Computed values

Formula; Space group; Method; Remark; Lowest photon energy with direct absorption coefficient α_dir ≥ 1 μm⁻¹ [eV]; Calculated blueshift of the absorption onset from the bandgap [eV]; Lowest photon energy with direct absorption coefficient α_dir ≥ 10 μm⁻¹ [eV]; Direct absorption coefficient at 589 nm [per μm]; Theoretical maximum power conversion efficiency of a 0.5 μm thick solar cell from direct absorption [%]
Cs2NpBr5Cl; I4mm; r2SCAN+rVV10 shifted to the HSE06 gap; -; 3.44; 0.16; 4.44; 0.00; 0.5
leiteite zinc metaarsenite; -; r2SCAN+rVV10 shifted to the HSE06 gap; -; 5.02; 0.17; 5.26; 0.00; 0.0
CdCoIO6; P312; r2SCAN shifted to the HSE06 gap; -; 3.98; 0.72; 4.29; 0.00; 0.2
C11H6ClMnO4S; P-1; r2SCAN+rVV10 shifted to the HSE06 gap; -; 3.84; 0.10; 4.29; 0.00; 0.2
MnMoF5; C2/c; r2SCAN+U shifted to the HSE06 gap; -; 4.63; 1.06; 5.67; 0.00; 0.0
BaTe3O8; C2/c; r2SCAN shifted to the HSE06 gap; -; 4.31; 0.24; 4.57; 0.00; 0.0
C5H5NO3SZn; P2_1/c; r2SCAN+rVV10 shifted to the HSE06 gap; -; 4.35; 0.30; 5.37; 0.00; 0.0
Rb3LiPu2O6; C2/m; r2SCAN shifted to the HSE06 gap; -; 2.94; 0.31; 3.13; 0.00; 5.3
gamma-cadmium(II) hydroxide; -; r2SCAN shifted to the HSE06 gap; -; 4.19; 0.76; 4.97; 0.00; 0.2
ZnTiF6·6H2O; R-3; r2SCAN+rVV10 shifted to the HSE06 gap; -; 5.41; 0.04; 6.72; 0.00; 0.0
Na2ZrS3; C2/m; r2SCAN shifted to the HSE06 gap; -; 3.14; 0.43; 3.25; 0.00; 2.9
Sr(OH)Br; C2/m; r2SCAN shifted to the HSE06 gap; -; 5.80; 0.06; 6.66; 0.00; 0.0
PbAlIO6; P312; r2SCAN shifted to the HSE06 gap; -; 3.57; 0.22; 4.19; 0.00; 0.9
Kurrol's salt (sodium metaphosphate); P2_1/c; r2SCAN shifted to the HSE06 gap; -; 7.88; 0.59; 9.03; 0.00; 0.0
C14H16N4S2Si; P-1; r2SCAN+rVV10 shifted to the HSE06 gap; -; 3.73; 0.35; 4.57; 0.00; 0.5
C12H20OS4; P-1; r2SCAN+rVV10 shifted to the HSE06 gap; -; 4.35; 0.44; 4.78; 0.00; 0.0
scheelite-type silver pertechnetate; -; r2SCAN shifted to the HSE06 gap; -; 2.93; 0.18; 3.17; 0.00; 5.0
RbNa2UBr6; R3; r2SCAN+U shifted to the HSE06 gap; -; 3.19; 0.04; 3.46; 0.00; 2.0
Gd(SO4)(OH); P2_1/c; r2SCAN shifted to the HSE06 gap; -; 7.74; 0.25; 7.90; 0.00; 0.0
Y[B(OH)4](SO4)·2H2O; P-1; r2SCAN+rVV10 shifted to the HSE06 gap; -; 8.09; 0.59; 8.43; 0.00; 0.0
MgSn(AsO4)2; C2/m; r2SCAN shifted to the HSE06 gap; -; 4.46; 0.78; 5.61; 0.00; 0.2
Ca4GeS5; I4; r2SCAN shifted to the HSE06 gap; -; 3.36; 0.43; 3.36; 0.00; 1.7
Ba2PrPaO6; P2_1/c; r2SCAN shifted to the HSE06 gap; 4f levels left out; 6.04; 0.67; 6.29; 0.00; 0.0
CdPdF6; R-3; r2SCAN shifted to the HSE06 gap; -; 4.28; 0.20; 4.43; 0.00; 0.0
Na2UB2O7; C2/c; r2SCAN shifted to the HSE06 gap; -; 4.56; 0.50; 5.02; 0.00; 0.0
YIrH6; R-3m; r2SCAN shifted to the HSE06 gap; -; 3.79; 0.93; 3.85; 0.00; 0.2
CsCuZnS2; Cmme; r2SCAN+rVV10 shifted to the HSE06 gap; -; 3.48; 0.29; 4.20; 0.00; 1.6
Na4Cd3(CO3)4(OH)2; P2_1/c; r2SCAN+rVV10 shifted to the HSE06 gap; -; 5.72; 0.91; 6.64; 0.00; 0.0
C6H13Cl2CoN5O4; P-1; r2SCAN+rVV10 shifted to the HSE06 gap; -; 3.04; 0.00; 5.02; 0.00; 3.1
BaSm2Ti3O10; Cmcm; r2SCAN shifted to the HSE06 gap; 4f levels left out; 4.24; 0.70; 4.92; 0.00; 0.1
LiFeGe2O6; C2/c; r2SCAN+U shifted to the HSE06 gap; -; 4.15; 0.15; 4.63; 0.00; 0.0
Cs2ZrGe3O9; P6_3/m; r2SCAN shifted to the HSE06 gap; -; 6.12; 0.47; 6.68; 0.00; 0.0